tetragonal B₂AsBi (P4̄m2); rSCAN; cell volume: 67.92 Å³; number of atoms in the cell: 4
monoclinic RuPtRh₄Co₂Al₈ (P2/m); r²SCAN; unit cell volume: 206.1 Å³; number of formula units Z: 1; volume per atom: 12.88 Å³
La3Th2C3 (R-3m); r²SCAN+rVV10; unit cell volume (hexagonal axes): 600.2 Å³; number of formula units Z: 3; volume per atom: 25.01 Å³
rhombohedral Pb₂Hg₂SSe₃ (R3m); HSE; unit cell volume (hexagonal axes, 24 atoms): 793.5 Å³
hexagonal intermetallic LaCu₂Ga (P6₃/mmc); BEEF-vdW; cell volume V: 161.1 Å³; number of atoms in the cell: 8
tetragonal zirconium niobium antimonide (Zr₂NbSb) (P4/mmm); rSCAN; volume of the conventional unit cell: 84.47 Å³; number of formula units Z: 1
trigonal intermetallic LiAg₂ (P3̄m1); PBE+D3; volume of the conventional unit cell: 47.94 Å³; number of formula units Z: 1
La3GeSe2 (C2/m); r²SCAN+SOC; conventional cell volume (Z = 2): 353.9 Å³; volume per atom: 29.49 Å³
trigonal strontium metaniobate (P3̄1m); r²SCAN; cell volume V: 129.6 Å³; number of formula units Z: 1
TiO2 (C2/m); r²SCAN; unit-cell volume (36 atoms): 425.9 Å³
SnSiO4 (Pmn21); GGA-PBE; cell volume (12 atoms): 125.4 Å³; volume per atom: 10.45 Å³
rhombohedral cadmium mercury selenide (Cd₅Hg₂Se₇) (R3m); PET-OMat-S (machine-learned potential); unit cell volume (hexagonal axes): 1267 Å³; number of atoms in the cell: 42; volume per atom: 30.16 Å³
Na6BiSbO8 (P2); GGA-PBE; volume of the unit cell (Z = 1): 215.1 Å³
orthorhombic cerium iridium silicide (CeIr₃Si₂) (Imma); r²SCAN; volume of the unit cell: 393.1 Å³; number of formula units Z: 4
hexagonal cadmium sulphide (P6₃mc); SevenNet-l3i5 (machine-learned potential); conventional cell volume: 209.8 Å³; number of formula units Z: 4; volume per atom: 26.22 Å³
MoCu3 (Pm-3n); r²SCAN; unit cell volume: 107.0 Å³; number of atoms in the cell: 8
cubic SiC₂N₄ (Pn3̄m); MS0; unit cell volume (Z = 2): 290.9 Å³
tetragonal lanthanum ruthenium indium carbide (LaRu₂In₂C) (P4/mmm); GGA-PBEsol; volume of the conventional unit cell (Z = 1): 107.3 Å³
β-uranium(VI) oxide; GGA-PBE; unit-cell volume: 638.8 Å³; number of atoms in the cell: 40; volume per atom: 15.97 Å³
orthorhombic silver bismuth gallium sulfide (Ag₂BiGaS₄) (Pmn2₁); r²SCAN; unit cell volume: 384.2 Å³; number of atoms in the cell: 16
cubic lead magnesium telluride (Pb₁₅MgTe₁₆) (Im3̄m); HSEsol; volume of the unit cell (Z = 2): 2108 Å³
orthorhombic indium gallium phosphide (In₂GaP₃) (Imm2); vdW-DF2; cell volume V (Z = 2): 319.4 Å³
rhombohedral BeZnSeTe (R3m); PET-OMAD-S (machine-learned potential); cell volume V (hexagonal axes, 12 atoms): 266.3 Å³; volume per atom: 22.19 Å³
CaCoOTe (P63mc); r²SCAN+rVV10; cell volume V (8 atoms): 162.2 Å³